Computed values

DFT (PBEsol) gives rhombohedral Zr2GaC (R-3m) a volume of the conventional unit cell (hexagonal axes, 12 atoms) of 197.4 Å³.
r2SCAN+rVV10 gives rhombohedral Ge3Bi2Te6 (R3m) a unit cell volume (hexagonal axes, Z = 3) of 1007 Å³ and a volume per atom of 30.51 Å³.
r2SCAN+rVV10 gives BaAgCdCl6 (C2) a volume of the conventional unit cell (18 atoms) of 515.5 Å³ and a volume per atom of 28.64 Å³.
LAK predicts that hexagonal HfS (P63/mmc) has a unit-cell volume (4 atoms) of 69.29 Å³.